crystal & space group & system & functional & result \\
\hline
tetragonal CdMoTeO$_{6}$ & P$\bar{4}$2$_{1}$m, no. 113 & H interstitial & r2SCAN+rVV10 with HSE06 band edges & emission FWHM at 300 K for hole capture in charge state 0 0.70 eV \\
orthorhombic CaGaON & Pca2$_{1}$, no. 29 & temperature: 300 & HSE06 & HSE06 lattice thermal conductivity κ$_{lat}$ in the c direction at 300 K from the phonon Boltzmann equation 10.64 W/mK \\
orthorhombic Sc$_{3}$Zn$_{4}$Si$_{4}$ & Immm, no. 71 & uniaxial strain ∥ [010]: -1.2% & r2SCAN & d$_{max}$ from Zn to its first coordination shell 2.871 angstrom; mean ε$_{trans}$ 0.342 % \\
tetragonal La$_{2}$Pt$_{3}$AuAl$_{4}$ & P$\bar{4}$m2, no. 115 & - & r2SCAN & imaginary dielectric function ε$_{2}$ (interband only) at 0.5 eV 81; imaginary dielectric function ε$_{2}$ (interband only) at 0.75 eV 50; imaginary dielectric function ε$_{2}$ (interband only) at 1 eV 31; imaginary dielectric function ε$_{2}$ (interband only) at 1.25 eV 25; imaginary dielectric function ε$_{2}$ (interband only) at 1.5 eV 23; imaginary dielectric function ε$_{2}$ (interband only) at 2 eV 12 \\
rhombohedral Hg$_{4}$ZnSeTe$_{4}$ & R3m, no. 160 & - & Stillinger-Weber (force field) & G$_{VRH}$ 16.14 GPa; Young's modulus E in the Hill approximation 43.40 GPa; elastic stiffness c11 72.22 GPa; elastic stiffness c12 36.51 GPa; elastic stiffness c13 32.64 GPa; elastic stiffness c33 69.78 GPa \\
Cs2Ni(NO3)4 & P-1 & (001) surface, ending in CsO over O, from the bulk band edges & HSE06 & CBM depth below vacuum 1.86 eV \\
C15H13Br2CoN5S & P-1 & - & r2SCAN+rVV10 & 1s-projected electron count per H site in the occupied bands 0.7; occupied H 1s band centre relative to the VBM -6.37 eV; 3p-projected electron count per S site in the occupied bands 4.4; occupied S 3p band centre relative to the VBM -2.54 eV; 4p-projected electron count per Br site in the occupied bands 5.6; occupied Br 4p band centre relative to the VBM -1.75 eV \\
monoclinic SO$_{3}$ & P2$_{1}$/c, no. 14 & - & HSE06+BSE & binding energy E$_{b}$ of the lowest-energy direct exciton 2.212 eV; spectral position of the lowest-energy bright exciton 5.838 eV; refractive index n at 589 nm with electron-hole interaction 1.702 \\